{"formula": "rhombohedral HoSc2Fe9", "sg": "R-3m, no. 166", "xc": "DFT-r2SCAN", "remark": "4f moments left out", "magnetic moment [μB per formula unit]": 18.88}
{"formula": "tetragonal BiInO4", "sg": "I41md, no. 109", "xc": "DFT-r2SCAN", "magnetic moment [μB per formula unit]": 0.00}
{"formula": "hexagonal Ni3In", "xc": "DFT-HSE06", "remark": "other calculations of this phase find no net moment", "magnetic moment [μB per formula unit]": 1.57}
{"formula": "cubic ScAlO3 (scandium aluminate)", "sg": "Pm-3m, no. 221", "xc": "DFT-r2SCAN", "magnetic moment [μB per formula unit]": 0.00}
{"formula": "Li8NiMn3O12", "sg": "P2", "xc": "r2SCAN+rVV10", "remark": "the magnetic order is undecided", "magnetic moment [μB per formula unit]": 3.00}
{"formula": "orthorhombic PuTe3", "sg": "Cmcm, no. 63", "xc": "r2SCAN+rVV10", "remark": "the magnetic order is undecided", "magnetic moment [μB per formula unit]": 4.83}
{"formula": "tetragonal TlAgNiF4", "sg": "I4mm, no. 107", "xc": "DFT-r2SCAN", "remark": "another spin order may be lower", "magnetic moment [μB per formula unit]": 2.00}
{"formula": "tetragonal CuGaI4", "sg": "I-4, no. 82", "xc": "HSE06+D3", "magnetic moment [μB per formula unit]": 0.00}
{"formula": "Zr6O6N2Se2S", "sg": "P-3m1", "xc": "r2SCAN+rVV10", "magnetic moment [μB per formula unit]": 0.00}
{"formula": "cubic LiNi2Al", "sg": "Fm-3m, no. 225", "xc": "DFT-r2SCAN", "magnetic moment [μB per formula unit]": 0.3}
{"formula": "trigonal MgHfBr6", "sg": "P-31c, no. 163", "xc": "r2SCAN+rVV10", "magnetic moment [μB per formula unit]": 0.00}
{"formula": "FeNiGe", "sg": "P63/mmc", "xc": "TPSS", "remark": "other calculations of this phase find no net moment", "magnetic moment [μB per formula unit]": 2.46}
{"formula": "tetragonal MnPd4", "sg": "I4/m, no. 87", "xc": "DFT-r2SCAN", "magnetic moment [μB per formula unit]": 0.00}
{"formula": "tetragonal Nb2ReO3", "sg": "P4/mmm, no. 123", "xc": "DFT-r2SCAN", "magnetic moment [μB per formula unit]": 0.00}
{"formula": "trigonal Pt12CuAu5", "sg": "P31m, no. 157", "xc": "DFT-r2SCAN", "magnetic moment [μB per formula unit]": 0.00}
{"formula": "melilite-type Pb2ZnSi2O7", "xc": "DFT-r2SCAN", "magnetic moment [μB per formula unit]": 0.00}
{"formula": "tetragonal CsAlGeSe4", "sg": "I-4, no. 82", "xc": "r2SCAN+rVV10", "magnetic moment [μB per formula unit]": 0.00}
{"formula": "Nb2SiTe4", "sg": "P21/c", "xc": "rev-vdW-DF2", "magnetic moment [μB per formula unit]": 0.00}
{"formula": "monoclinic Mn2Au4Zn3", "sg": "C2/m, no. 12", "xc": "DFT-HSE06", "remark": "other calculations of this phase find no net moment", "magnetic moment [μB per formula unit]": 9.15}
{"formula": "trigonal Cs2LiFeF6", "sg": "P-3m1, no. 164", "xc": "HSEsol", "remark": "other calculations of this phase find no net moment", "magnetic moment [μB per formula unit]": 5.0}
{"formula": "cubic GaAl3O6", "sg": "Ia-3, no. 206", "xc": "DFT-r2SCAN", "magnetic moment [μB per formula unit]": 0.00}
{"formula": "hexagonal MnFe6Ge6", "sg": "P6/mmm, no. 191", "xc": "DFT-PBEsol", "magnetic moment [μB per formula unit]": 12.15}
{"formula": "CdF2·H2O", "sg": "C2", "xc": "r2SCAN+rVV10", "magnetic moment [μB per formula unit]": 0.00}
{"formula": "CaTi2Ir2", "sg": "I4/mmm", "xc": "DFT-r2SCAN", "magnetic moment [μB per formula unit]": 0.00}
{"formula": "tetragonal Ta2Ru4CdSn", "sg": "I41/amd, no. 141", "xc": "r2SCAN+rVV10", "magnetic moment [μB per formula unit]": 0.00}
{"formula": "monoclinic LuGa3O6", "sg": "P21/c, no. 14", "xc": "r2SCAN+rVV10", "magnetic moment [μB per formula unit]": 0.00}
{"formula": "orthorhombic Sc2MgHf", "sg": "Pmmn, no. 59", "xc": "DFT-r2SCAN", "magnetic moment [μB per formula unit]": 2.1}
{"formula": "orthorhombic NiScTe2", "sg": "Pmna, no. 53", "xc": "DFT-r2SCAN", "magnetic moment [μB per formula unit]": 0.00}
{"formula": "rhombohedral La2Y4Os9Al3", "sg": "R-3m, no. 166", "xc": "DFT-r2SCAN", "magnetic moment [μB per formula unit]": 4.34}
{"formula": "orthorhombic KCu2GaS3", "sg": "Ama2, no. 40", "xc": "DFT-r2SCAN", "magnetic moment [μB per formula unit]": 0.00}
{"formula": "cubic VCrMnGe", "sg": "F-43m, no. 216", "xc": "DFT (LDA)", "magnetic moment [μB per formula unit]": 0.59}
{"formula": "tetragonal Co2Ni3Cu2", "sg": "I4mm, no. 107", "xc": "DFT-r2SCAN", "remark": "another spin order may be lower", "magnetic moment [μB per formula unit]": 5.65}